Within r2SCAN, Ag2BiSbO6 (R3) is found to have a volume of the conventional unit cell (hexagonal axes) of 429.3 Å³, a number of atoms in the cell of 30 and a volume per atom of 14.31 Å³.
cubic GaP was studied in SevenNet-l3i5 (machine-learned potential), where its volume of the conventional unit cell (Z = 4) equals 166.9 Å³.
Within r2SCAN+rVV10, Au2F6O2 (C2221) is found to have a volume of the conventional unit cell of 1927 Å³, a number of formula units Z of 12 and a volume per atom of 16.06 Å³.
BLi4N5 (P4/mmm) was studied in r2SCAN, where its volume of the conventional unit cell (Z = 1) equals 123.2 Å³ and its volume per atom equals 12.32 Å³.
AsIn2P (Cm) was studied in PET-MAD-S 1.6 (machine-learned potential), where its volume of the conventional unit cell equals 432.4 Å³ and its number of formula units Z equals 4.
NaZr4(CN2)2N4 (P-6m2) was studied in r2SCAN, where its volume of the conventional unit cell equals 191.4 Å³ and its number of atoms in the cell equals 15.
Within r2SCAN+D3(BJ)-ATM+SOC, Sb2Se3 (C2/m) is found to have a volume of the conventional unit cell of 273.1 Å³ and a number of atoms in the cell of 10.
CoCu2Ti (P4mm) was studied in EAM (force field) (remark: doubtful: it relaxed to a cell whose proportions differ from the given one's by over 8%), where its volume of the conventional unit cell (Z = 1) equals 52.85 Å³.
Within PET-OMat-S (machine-learned potential), FeGe2MnY (I-4m2) is found to have a volume of the conventional unit cell of 165.9 Å³ and a number of atoms in the cell of 10.
CsZnSb (P-6m2) was studied in PET-OMat-S+D3(BJ) (machine-learned potential), where its volume of the conventional unit cell (Z = 1) equals 107.4 Å³.
Ra2AuO3 (Immm) was studied in PBEsol, where its volume of the conventional unit cell equals 231.1 Å³ and its number of atoms in the cell equals 12.
Na4O6 (I-4m2) was studied in r2SCAN, where its volume of the conventional unit cell (Z = 2) equals 261.4 Å³ and its volume per atom equals 13.07 Å³.
SSe2TeZn4 (P-42m) was studied in PET-OMat-S+D3(BJ) (machine-learned potential), where its volume of the conventional unit cell equals 185.3 Å³ and its number of formula units Z equals 1.
Within HSEsol, AlIr2TiY (I-4m2) is found to have a volume of the conventional unit cell (Z = 2) of 179.2 Å³ and a volume per atom of 17.92 Å³.
KSr4 (R-3m) was studied in PBEsol, where its volume of the conventional unit cell (hexagonal axes) equals 818.5 Å³ and its number of formula units Z equals 3.
Within PBEsol, CNTi2 (R-3m) is found to have a volume of the conventional unit cell (hexagonal axes) of 115.2 Å³ and a number of formula units Z of 3.